DFT results

Formula, Symmetry, Theory, Remark, Result
Hg3GeS2F6, C2/m, r2SCAN meta-GGA, -, cell volume V (Z = 2) 415.9 Å³
CeBi2Cu2O4S2, I4/mmm, r2SCAN meta-GGA, -, cell volume V 343.9 Å³; number of formula units Z 2
discandium trisulfide, P21/m, r2SCAN meta-GGA, -, cell volume V 218.2 Å³; number of atoms in the cell 10; volume per atom 21.82 Å³
ThCr2Si2-type LaPd2As2, -, r2SCAN meta-GGA, -, cell volume V 195.5 Å³; number of atoms in the cell 10
Pd5Ag3, Fmmm, EAM (force field), -, cell volume V 493.7 Å³; number of formula units Z 4; volume per atom 15.43 Å³
LiAlCo4Se8, F-43m, DFT (PBEsol), -, cell volume V 1018 Å³; number of atoms in the cell 56
CaMgCd4Sb4, P-3m1, r2SCAN+rVV10, -, cell volume V (10 atoms) 273.9 Å³; volume per atom 27.39 Å³
CsK2Sb, P-3m1, HSE06+D3, -, cell volume V (Z = 2) 343.1 Å³
ReMoWO9, P3m1, MACE-MPA-0 (machine-learned potential), -, cell volume V (Z = 1) 169.8 Å³
Co4NiPd3, R-3m, EAM (force field), -, "cell volume V (hexagonal axes, 24 atoms) 305.9 Å³; volume per atom 12.75 Å³"
Cs2CuTlF6, Fm-3m, MACE-MPA-0 (machine-learned potential), -, cell volume V 736.8 Å³; number of formula units Z 4
Hf2Nb2CN3, P4/mmm, r2SCAN meta-GGA, -, cell volume V (Z = 1) 90.52 Å³
ordered Ta0.5Nb0.5P, Imm2, r2SCAN meta-GGA, -, cell volume V 127.4 Å³; number of atoms in the cell 8; volume per atom 15.93 Å³
SnPb3O6, R3, optPBE-vdW, -, "cell volume V (hexagonal axes, Z = 3) 515.1 Å³"
NaCl-type dysprosium monosulfide, -, DFT (PBEsol), not the ground state, cell volume V (Z = 4) 166.8 Å³; volume per atom 20.85 Å³
PdGa4, Ccce, DFT (PBEsol), -, cell volume V (Z = 4) 345.6 Å³; volume per atom 17.28 Å³
CsYZnSe3, Cmcm, DFT-LDA, -, cell volume V (Z = 4) 667.2 Å³; volume per atom 27.80 Å³
RbAg3O2, P-3m1, DFT (PBE), -, cell volume V 155.7 Å³; number of atoms in the cell 6; volume per atom 25.96 Å³
HfMoSi3C5, P3m1, DFT (PBEsol), -, cell volume V 118.3 Å³; number of atoms in the cell 10
RbAgI2, I-4m2, SevenNet-0 (machine-learned potential), -, cell volume V (Z = 2) 328.2 Å³
LuHgF3, Pm-3m, HSE06 hybrid DFT, -, cell volume V (Z = 1) 85.80 Å³; volume per atom 17.16 Å³
ZrO2, C2/m, MACE-MPA-0 (machine-learned potential), -, cell volume V 369.8 Å³; number of formula units Z 8
Na2MgSe2, P21/c, r2SCAN+rVV10, -, cell volume V 484.8 Å³; number of formula units Z 4
In2Te3, Cc, r2SCAN meta-GGA, -, cell volume V 745.0 Å³; number of formula units Z 4; volume per atom 37.25 Å³